* YMg3Zn (P21/m): r2SCAN imaginary part of the interband dielectric function at 3 eV 11, imaginary part of the interband dielectric function at 5 eV 3.4
* Sc3Rh7P4 (C2/m, no. 12): r2SCAN imaginary part of the interband dielectric function at 0.5 eV 54, imaginary part of the interband dielectric function at 0.75 eV 29, imaginary part of the interband dielectric function at 1 eV 26, imaginary part of the interband dielectric function at 1.25 eV 27, imaginary part of the interband dielectric function at 1.5 eV 25, imaginary part of the interband dielectric function at 2 eV 23
* LaRhAs2 (Cmcm, no. 63): r2SCAN imaginary part of the interband dielectric function at 3 eV 12, imaginary part of the interband dielectric function at 5 eV 9.1
* GaRh2Se4 (Fd-3m, no. 227): r2SCAN imaginary part of the interband dielectric function at 3 eV 14, imaginary part of the interband dielectric function at 5 eV 7.3
* ScNi2Al (P63/mmc, no. 194): r2SCAN imaginary part of the interband dielectric function at 3 eV 10, imaginary part of the interband dielectric function at 5 eV 11
* YNpAs2 (P4/mmm, no. 123): r2SCAN imaginary part of the interband dielectric function at 3 eV 8.9, imaginary part of the interband dielectric function at 5 eV 9.3
* Ca2Pt3Ge4 (Cmce, no. 64): r2SCAN imaginary part of the interband dielectric function at 0.5 eV 89, imaginary part of the interband dielectric function at 0.75 eV 59, imaginary part of the interband dielectric function at 1 eV 38, imaginary part of the interband dielectric function at 1.25 eV 30, imaginary part of the interband dielectric function at 1.5 eV 23, imaginary part of the interband dielectric function at 2 eV 18
* Sr2FeSnO6 (P4/mmm, no. 123): r2SCAN+U imaginary part of the interband dielectric function at 3 eV 5.0, imaginary part of the interband dielectric function at 5 eV 1.1
* Ni2InSn (Pmm2, no. 25): r2SCAN imaginary part of the interband dielectric function at 3 eV 12, imaginary part of the interband dielectric function at 5 eV 8.2
* Zr5InSn3 (P63/mcm, no. 193): r2SCAN imaginary part of the interband dielectric function at 3 eV 14, imaginary part of the interband dielectric function at 5 eV 11
* MgNiAl4 (Pmma, no. 51): r2SCAN imaginary part of the interband dielectric function at 0.5 eV 35, imaginary part of the interband dielectric function at 0.75 eV 45, imaginary part of the interband dielectric function at 1 eV 52, imaginary part of the interband dielectric function at 1.25 eV 42, imaginary part of the interband dielectric function at 1.5 eV 40, imaginary part of the interband dielectric function at 2 eV 40
* VMo7 (R-3m, no. 166): r2SCAN imaginary part of the interband dielectric function at 0.5 eV 29, imaginary part of the interband dielectric function at 0.75 eV 24, imaginary part of the interband dielectric function at 1 eV 27, imaginary part of the interband dielectric function at 1.25 eV 31, imaginary part of the interband dielectric function at 1.5 eV 34, imaginary part of the interband dielectric function at 2 eV 28
* Sr2Pd6Ge (C2/m): r2SCAN imaginary part of the interband dielectric function at 3 eV 9.3, imaginary part of the interband dielectric function at 5 eV 5.3
* Zr2TaGe2 (P4/mbm, no. 127): r2SCAN imaginary part of the interband dielectric function at 3 eV 14, imaginary part of the interband dielectric function at 5 eV 10
* HfTaNb14 (Cmmm, no. 65): r2SCAN imaginary part of the interband dielectric function at 3 eV 18, imaginary part of the interband dielectric function at 5 eV 19
* W3MnB4 (Pmm2, no. 25): r2SCAN imaginary part of the interband dielectric function at 3 eV 15, imaginary part of the interband dielectric function at 5 eV 12
* Au4Sn2Bi3 (C2/m, no. 12): r2SCAN+rVV10 imaginary part of the interband dielectric function at 3 eV 7.2, imaginary part of the interband dielectric function at 5 eV 3.3
* MgRh2Sb (P4/mmm): r2SCAN imaginary part of the interband dielectric function at 3 eV 11, imaginary part of the interband dielectric function at 5 eV 7.0
* La2Pd3PtSn4 (P-4m2, no. 115): r2SCAN imaginary part of the interband dielectric function at 0.5 eV 57, imaginary part of the interband dielectric function at 0.75 eV 33, imaginary part of the interband dielectric function at 1 eV 22, imaginary part of the interband dielectric function at 1.25 eV 18, imaginary part of the interband dielectric function at 1.5 eV 16, imaginary part of the interband dielectric function at 2 eV 13
* InGa2 (Cmmm, no. 65): r2SCAN imaginary part of the interband dielectric function at 0.5 eV 266, imaginary part of the interband dielectric function at 0.75 eV 97, imaginary part of the interband dielectric function at 1 eV 70, imaginary part of the interband dielectric function at 1.25 eV 57, imaginary part of the interband dielectric function at 1.5 eV 39, imaginary part of the interband dielectric function at 2 eV 18
* Sr2Pt5Zn5 (Pmmm): r2SCAN imaginary part of the interband dielectric function at 0.5 eV 79, imaginary part of the interband dielectric function at 0.75 eV 49, imaginary part of the interband dielectric function at 1 eV 36, imaginary part of the interband dielectric function at 1.25 eV 23, imaginary part of the interband dielectric function at 1.5 eV 18, imaginary part of the interband dielectric function at 2 eV 13
* CaZn2 (P6/mmm): r2SCAN imaginary part of the interband dielectric function at 0.5 eV 17, imaginary part of the interband dielectric function at 0.75 eV 18, imaginary part of the interband dielectric function at 1 eV 21, imaginary part of the interband dielectric function at 1.25 eV 24, imaginary part of the interband dielectric function at 1.5 eV 19, imaginary part of the interband dielectric function at 2 eV 5.7
* Rh2GeP (Pmc21, no. 26): r2SCAN imaginary part of the interband dielectric function at 3 eV 16, imaginary part of the interband dielectric function at 5 eV 12
* Sc3SiC3 (Cmcm, no. 63): r2SCAN imaginary part of the interband dielectric function at 0.5 eV 14, imaginary part of the interband dielectric function at 0.75 eV 12, imaginary part of the interband dielectric function at 1 eV 9.1, imaginary part of the interband dielectric function at 1.25 eV 11, imaginary part of the interband dielectric function at 1.5 eV 11, imaginary part of the interband dielectric function at 2 eV 9.7
* PdPtZn (Cm): r2SCAN imaginary part of the interband dielectric function at 3 eV 10, imaginary part of the interband dielectric function at 5 eV 5.6
* Sr6Ag5Sn (Cmmm): r2SCAN imaginary part of the interband dielectric function at 3 eV 6.1, imaginary part of the interband dielectric function at 5 eV 3.8
* Ti3IrGa2 (P4/mmm, no. 123): r2SCAN imaginary part of the interband dielectric function at 3 eV 15, imaginary part of the interband dielectric function at 5 eV 10
* Sc4InSbN2 (P-6m2, no. 187): r2SCAN imaginary part of the interband dielectric function at 3 eV 8.2, imaginary part of the interband dielectric function at 5 eV 7.4
* BaNiZn4 (Immm): r2SCAN imaginary part of the interband dielectric function at 0.5 eV 87, imaginary part of the interband dielectric function at 0.75 eV 53, imaginary part of the interband dielectric function at 1 eV 34, imaginary part of the interband dielectric function at 1.25 eV 29, imaginary part of the interband dielectric function at 1.5 eV 24, imaginary part of the interband dielectric function at 2 eV 15
* Zr2Fe2Ga (P4/mbm): r2SCAN imaginary part of the interband dielectric function at 0.5 eV 72, imaginary part of the interband dielectric function at 0.75 eV 54, imaginary part of the interband dielectric function at 1 eV 41, imaginary part of the interband dielectric function at 1.25 eV 32, imaginary part of the interband dielectric function at 1.5 eV 27, imaginary part of the interband dielectric function at 2 eV 23
* Sc6PdAl5 (Cmmm, no. 65): r2SCAN imaginary part of the interband dielectric function at 3 eV 12, imaginary part of the interband dielectric function at 5 eV 7.9
* Y3Ru3Zn (Cmcm): r2SCAN imaginary part of the interband dielectric function at 3 eV 15, imaginary part of the interband dielectric function at 5 eV 6.8